First-principles data

Task: estimate the HSE06 result for Sr4PI5 (space group C2/m).
Answer: calculated VBM–CBM gap 2.8 eV

Task: estimate the MACE-MPA-0 (machine-learned potential) result for SnSiO4 (space group P2221).
Answer: frequency of the lowest Γ-point optical mode (negative values denote imaginary frequencies) 21.63 cm-1

Task: estimate the r2SCAN+U+rVV10 result for Cl8 Mn2 Pb1 Tl1 (space group P-3).
Answer: size of the spin moment per manganese atom with spin-orbit interaction included 4.18 Bohr magnetons and total spin moment M_spin with spin–orbit coupling (SOC) 9.00 μB per formula unit

Q: What does r2SCAN+rVV10 give for αII-VO(PO4)?
A: The bulk modulus is 56 GPa.

Q: What does r2SCAN give for Ho2 Tl3 (space group P4/m) (remark: 4f moments left out)?
A: The total magnetic moment per atom is 0.0 μ_B/atom.

Q: What does r2SCAN give for Ba4 Bi3 Mn1 O12 (space group Im-3m)?
A: The mean Bader effective charge QB of Ba is 1.60 e, the mean Bader effective charge QB of Bi is 2.30 e, the mean Bader effective charge QB of Mn is 1.91 e and the mean Bader effective charge QB of O is -1.27 e.

Q: What does r2SCAN give for Ga2 Ir1 Sr1 (space group R-3m)?
A: The EFG tensor eigenvalue Vzz for Sr is -2.57 ×10²¹ V/m², the strontium electric field gradient (EFG) asymmetry parameter is 0.00, the magnitude of CQ(Sr) is 19.0 MHz, the highest-frequency Sr NQR line is 3.16 MHz, the EFG tensor eigenvalue Vzz for Ga is 13.0 ×10²¹ V/m² and the gallium electric field gradient (EFG) asymmetry parameter is 0.00.

Q: What does HSE06 give for Mn1 O3 Se1 (space group P21/c)?
A: The calculated VBM–CBM gap is 4.8 eV.

Q: What does r2SCAN give for C1 Ga1 Mn1 Y2 (space group P4/mmm)?
A: The Im ε_inter at ħω = 0.5 eV is 9.9, the Im ε_inter at ħω = 0.75 eV is 15, the Im ε_inter at ħω = 1 eV is 28, the Im ε_inter at ħω = 1.25 eV is 24, the Im ε_inter at ħω = 1.5 eV is 18 and the Im ε_inter at ħω = 2 eV is 18.

Q: What does r2SCAN give for Au5 Cu2 Zn1 (space group I4/mmm)?
A: The CIELAB lightness L* is 84, the color coordinate a* is 4, the CIELAB b* is 15 and the CIELAB chroma C* is 16.

Task: estimate the r2SCAN result for B1 Ge1 Ir3 (space group P21/m).
Answer: shear modulus 89.9 GPa, Young's modulus 243 GPa, ν 0.35, D_calc 16.8 g cm⁻³, bulk modulus −V(∂P/∂V) 271 GPa and universal anisotropy index A^U 1.9

Task: estimate the r2SCAN+rVV10 result for Ca1 Sc2 Te4 (space group P2/m).
Answer: mean onsite force constant of the calcium atoms 68 N/m, mean onsite force constant of the scandium atoms 95 N/m and mean onsite force constant of the tellurium atoms 87 N/m

Q: What does HSE06 give for O6 Ta1 Te1 Tl1 (space group P312)?
A: The total magnetic moment per atom is 0.0 μ_B/atom.

Q: What does PBEsol give for Cs1 Mo1 O6 S1 (space group P312) (remark: doubtful)?
A: The mean atomic volume is 16 A^3/atom.

Q: What does r2SCAN give for La2 Mn1 Pt3 Si4 (space group P-4m2)?
A: The EFG tensor eigenvalue Vzz for La is 4.75 ×10²¹ V/m², the lanthanum electric field gradient (EFG) asymmetry parameter is 0.09, the magnitude of CQ(La) is 23.6 MHz, the highest-frequency La NQR line is 5.06 MHz, the EFG tensor eigenvalue Vzz for Mn is -2.48 ×10²¹ V/m² and the manganese electric field gradient (EFG) asymmetry parameter is 0.56.

Task: estimate the PET-OMat-S (machine-learned potential) result for Hf1 Ni3 Si4 (space group Pm) (-1.5% biaxial strain in the (010) plane).
Answer: mean atomic volume 14 A^3/atom

Q: What does r2SCAN+U give for Na2AgMnCl5 (space group Cmc21)?
A: The energy above the hull (EAH) is 37 meV/atom and the D_calc is 3.01 g cm⁻³.

Q: What does r2SCAN give for Mg6PdO8 (space group Fm-3m) (at 300 K)?
A: The κph is 17 W/m-K, the κ_lat without phonon-isotope scattering is 18 W/m-K, the lattice thermal conductivity κL for 100 nm grains is 10 W/m-K, the thermal diffusivity due to phonons is 5.7 mm²/s, the constant-volume volumetric heat capacity ρc_v is 3.05 MJ/(m³ K) and the anharmonic linewidth/frequency (heat-capacity-weighted, %) is 0.91.

Task: estimate the r2SCAN result for a neutral Mg monovacancy in Al1 Mg1 N1 O1 (space group Pca21) (Mg-rich).
Answer: unrelaxed formation energy E_f 8.06 eV

Task: estimate the r2SCAN+rVV10 result for C18H20N2NiO4 (space group P-1).
Answer: conduction-band effective mass at 17° from [10−1] 17 m0 and me* (12° from [100]) 49 m0

Q: What does r2SCAN give for Sn2 V3 W3 (space group R32)?
A: The EFG tensor eigenvalue Vzz for Sn is 1.37 ×10²¹ V/m² and the tin electric field gradient (EFG) asymmetry parameter is 0.00.

Q: What does r2SCAN give for Al1 Ba1 Mg1 (space group C2/m)?
A: The m(Ba) is 0.06 Bohr magnetons and the m(Al) is 0.07 Bohr magnetons.

Task: estimate the LDA result for Cl3 In1 Tl1 (space group R3).
Answer: mh* (harmonic average over directions) 1.115 m0

Q: What does r2SCAN give for Pd1 Rh2 Zn3 (space group P4/mmm)?
A: The mean atomic volume is 13 A^3/atom.

Q: What does r2SCAN with HSE06's shift give for a-HfO2-Y2O3-ZrO2-Al2O3 (33.1 mol% ZrO2, 18.5 mol% Y2O3 and 8.9 mol% Al2O3, balance HfO2) (remark: a learned potential made the glass)?
A: The calculated Tauc optical gap is 5.351 eV and the refractive index n at λ = 633 nm is 2.028.

Task: estimate the HSE06 result for Mn4 Pt5 (space group I4/mmm) (remark: not the ground state).
Answer: N(E) within ~0.2 eV of EF 0.264 states/eV per atom, spin polarization near EF -7.53 % and largest on-site spin moment 4.295 Bohr magnetons

Q: What does r2SCAN give for Au2 Sr1 Y1 (space group P4/mmm)?
A: The unscreened Drude plasma energy is 5.20 eV, the minimum unscreened plasma energy over polarizations is 4.77 eV, the lowest-energy plasmon is 11.43 eV, the Q_LSP (−ε′/ε″) at 633 nm is 0.73, the solar-weighted absorptance of an optically thick sample is 39 % and the daylight transmittance of a 10 nm film is 57 %.

Task: estimate the r2SCAN result for Hf2Cu on CdS(0001).
Answer: interfacial energy -0.78 J/m2

Q: What does r2SCAN give for Ca2Fe2Ni15 (space group R-3m)?
A: The mean Bader effective charge QB of Ca is 1.36 e, the mean Bader effective charge QB of Fe is 0.46 e and the mean Bader effective charge QB of Ni is -0.24 e.

Q: What does HSE06 give for a N-for-O substitution in In2 Mo1 O10 Te2 (space group P21/c) (site 4e at 0.08 0.05 0.33)?
A: The E(-1/0) - E_VBM is 1.46 eV and the E_CBM - E(-1/0) is 2.46 eV.

Task: estimate the r2SCAN result for La11Rh4In9 (space group Cmmm).
Answer: maximum ρλ over the transport axes 51.9 ×10⁻¹⁶ Ω m²

Q: What does r2SCAN give for Nb2CrMn (space group Fm-3m)?
A: The m(Nb) is -0.31 Bohr magnetons, the m(Cr) is 0.75 Bohr magnetons and the m(Mn) is 0.80 Bohr magnetons.